Crystal; Space group; Method; Result
Ga₂CdS₄; P4̄2m; r2SCAN; "volume of the unit cell 159.2 Å³; number of atoms in the cell 7"
Ti; R3̄m; SevenNet-0 (machine-learned potential); "unit cell volume (hexagonal axes, 9 atoms) 156.7 Å³; volume per atom 17.41 Å³"
Cu2ZnSiSe2Te2; Fmm2; PET-OMat-S+D3(BJ) (machine-learned potential); "cell volume 748.8 Å³; number of atoms in the cell 32"
In4SbP3; Amm2; r2SCAN+rVV10; "cell volume 442.2 Å³; number of formula units Z 2"
Cs₈HBr₄Cl₃; R3̄m; r2SCAN+rVV10; unit cell volume (hexagonal axes, Z = 3) 2076 Å³
NiY₂As₂; P6₃/mmc; PET-OMat-S (machine-learned potential); "cell volume V 207.8 Å³; number of formula units Z 2; volume per atom 20.78 Å³"
Co₃ScB₂; P6/mmm; r2SCAN; unit cell volume (6 atoms) 60.26 Å³
MgGeO₃; R32; SevenNet-0 (machine-learned potential); "volume of the unit cell (hexagonal axes, Z = 6) 299.2 Å³; volume per atom 9.973 Å³"
RhMnLaO₄; P2₁/c; r2SCAN+U; "unit cell volume 347.2 Å³; number of atoms in the cell 28"
In4P2AsSb; P-4m2; LDA; "unit cell volume 218.0 Å³; number of formula units Z 1"
CeCsS₃; C2/m; r2SCAN+rVV10; conventional cell volume (20 atoms) 601.0 Å³
La2Se3; R-3c; PBEsol; "cell volume V (hexagonal axes) 969.5 Å³; number of atoms in the cell 30; volume per atom 32.32 Å³"
CuRbCl₂; R3̄m; r2SCAN+rVV10; "unit cell volume (hexagonal axes, 12 atoms) 465.2 Å³; volume per atom 38.77 Å³"
VTi₂TaSi₄; Pmmm; PBE; unit-cell volume (Z = 1) 116.6 Å³
TaMo2CN2; P-6m2; PET-OMAD-S (machine-learned potential); "cell volume (6 atoms) 61.34 Å³; volume per atom 10.22 Å³"
TaW; Pm-3m; PET-OMat-S (machine-learned potential); "cell volume V 34.16 Å³; number of atoms in the cell 2"
SnGaSr; P6₃/mmc; r2SCAN; "unit cell volume (12 atoms) 341.0 Å³; volume per atom 28.42 Å³"
Mg₂BaP₂; P3̄m1; r2SCAN+rVV10; "unit cell volume 124.2 Å³; number of atoms in the cell 5"
Mn₂O₃; Cc; r2SCAN+U+rVV10; volume of the unit cell (20 atoms) 205.4 Å³
Tl2GeO3; Aem2; r2SCAN; cell volume V (Z = 4) 454.3 Å³
Zr₂Bi₃Te₄; P3̄; r2SCAN+rVV10; volume of the conventional unit cell (Z = 2) 624.4 Å³
InTlO₂; Ima2; PBEsol; "unit cell volume (Z = 4) 291.8 Å³; volume per atom 18.24 Å³"
Ru₂SmGe₂; I4/mmm; PET-OMat-S (machine-learned potential); "volume of the conventional unit cell (Z = 2) 183.2 Å³; volume per atom 18.32 Å³"
Sb; Fm3̄m; PBEsol; "unit-cell volume (4 atoms) 104.8 Å³; volume per atom 26.21 Å³"